First-principles data

At the WC level, TaAlPb2O6 (Fm-3m) shows a unit cell volume (40 atoms) of 483.2 Å³.
According to r2SCAN, ZnCu2Mg4 (R-3m) has a unit cell volume (hexagonal axes) of 367.4 Å³, a number of formula units Z of 3 and a volume per atom of 17.50 Å³.
At the PET-MAD-S 1.6 (machine-learned potential) level, InPS2Se2 (P1) shows a unit cell volume of 162.2 Å³ and a number of formula units Z of 1.
According to r2SCAN, PdSrP (P213) has a unit cell volume (12 atoms) of 265.3 Å³.
According to PET-MAD-S 1.6 (machine-learned potential), Pb2TiSnO6 (Fm-3m) has a unit cell volume of 514.4 Å³, a number of atoms in the cell of 40 and a volume per atom of 12.86 Å³.
According to MACE-MPA-0+D3(BJ) (machine-learned potential), Bi3AsSe6 (Cm) has a unit cell volume (Z = 2) of 539.6 Å³.
According to r2SCAN+U, UYBa2O6 (I4/m) has a unit cell volume (20 atoms) of 329.8 Å³.
According to PBEsol, Ge3Sn6C (R3m) has a unit cell volume (hexagonal axes, 30 atoms) of 815.7 Å³ and a volume per atom of 27.19 Å³.
At the r2SCAN level, CoNi3O4 (R-3m) shows a unit cell volume (hexagonal axes) of 218.9 Å³ and a number of formula units Z of 3.
At the optB86b-vdW level, WVTi (I4mm) shows a unit cell volume of 90.63 Å³ and a number of formula units Z of 2.
According to r2SCAN, spinel tricobalt tetrasulfide has a unit cell volume of 844.5 Å³ and a number of formula units Z of 8.
According to HSE06, strontium bromide (P63/mmc) has a unit cell volume of 183.1 Å³, a number of formula units Z of 2 and a volume per atom of 30.52 Å³.
At the PET-MAD-S 1.6 (machine-learned potential) level, LiNa4Br5 (I4/mmm) shows a unit cell volume of 506.0 Å³ and a number of formula units Z of 2.
At the SevenNet-l3i5 (machine-learned potential) level, SnNiCaGe2 (Fmm2) shows a unit cell volume (20 atoms) of 410.3 Å³.
According to SevenNet-0 (machine-learned potential), In5P3As2 (R3m) has a unit cell volume (hexagonal axes, 30 atoms) of 827.9 Å³.
At the PET-OMat-S (machine-learned potential) level, Cu3Pt2Co2 (C2/m) shows a unit cell volume (Z = 2) of 180.2 Å³.
According to r2SCAN, BeZnMg2S4 (I-4) has a unit cell volume (16 atoms) of 313.4 Å³ and a volume per atom of 19.59 Å³.
At the r2SCAN level, KF2 (R-3m) shows a unit cell volume (hexagonal axes, 18 atoms) of 377.7 Å³.
At the PBEsol level, Mo2WTiSi8 (P4/mmm) shows a unit cell volume of 161.1 Å³, a number of atoms in the cell of 12 and a volume per atom of 13.42 Å³.
At the PET-OMat-S+D3(BJ) (machine-learned potential) level, Sn4S5Se3 (P3m1) shows a unit cell volume of 285.2 Å³ and a number of formula units Z of 1.
At the r2SCAN level, α-zinc diphosphate shows a unit cell volume (Z = 12) of 1461 Å³ and a volume per atom of 11.07 Å³.
According to SevenNet-0 (machine-learned potential), Sr2OTe (P4/nmm) has a unit cell volume (Z = 2) of 221.7 Å³ and a volume per atom of 27.71 Å³.
According to r2SCAN, CeSrN2 (P4/nmm) has a unit cell volume (8 atoms) of 139.0 Å³.
At the SCAN level, hafnium mononitride (P63/mmc) shows a unit cell volume (Z = 2) of 45.45 Å³ and a volume per atom of 11.36 Å³.
According to r2SCAN, Ga3AlSbAs3 (Pmm2) has a unit cell volume of 194.4 Å³ and a number of atoms in the cell of 8.
At the PBEsol level, Nb2HfN3 (P-3m1) shows a unit cell volume of 64.61 Å³ and a number of atoms in the cell of 6.
At the SevenNet-l3i5 (machine-learned potential) level, lithium tetrachlorogallate (I-4) shows a unit cell volume (12 atoms) of 373.9 Å³.
According to r2SCAN, MnCs3Br5 (I4/mcm) has a unit cell volume (Z = 4) of 1452 Å³.
At the PBE level, selenium(IV) oxide (P42/mbc) shows a unit cell volume (Z = 8) of 402.0 Å³ and a volume per atom of 16.75 Å³.
According to HSE06+D3, TeBr3 (Cm) has a unit cell volume of 588.0 Å³ and a number of atoms in the cell of 16.
According to MACE-MPA-0 (machine-learned potential), CoMn2O3 (Immm) has a unit cell volume of 134.2 Å³ and a number of formula units Z of 2.
At the PBEsol level, Pt2Hf3 (C2/m) shows a unit cell volume (10 atoms) of 204.9 Å³.